Simulation summary

Dy₂CuAu (#225) by r2SCAN => unit cell volume (Z = 4) 353.8 Å³, volume per atom 22.11 Å³
RbCuO₂ (#63) by HSE06 => unit-cell volume 314.4 Å³, number of atoms in the cell 16
NaF (P63/mmc) by PBE => unit cell volume 62.42 Å³, number of atoms in the cell 4, volume per atom 15.60 Å³
Ir₂Ga₅ (#15) by PBEsol => unit cell volume (28 atoms) 447.4 Å³, volume per atom 15.98 Å³
KRbAu₂O₄ (#38) by PBEsol => unit cell volume (16 atoms) 329.3 Å³
ilmenite-type MgSnO3 (R-3) by rigid-ion Morse (force field) => unit-cell volume (hexagonal axes) 343.6 Å³, number of atoms in the cell 30
RbYbF3 (Pm-3m) by PBE => volume of the unit cell (Z = 1) 98.40 Å³
MgCd₂S₃ (#44) by SevenNet-l3i5 (machine-learned potential) => conventional cell volume (Z = 2) 301.1 Å³, volume per atom 25.09 Å³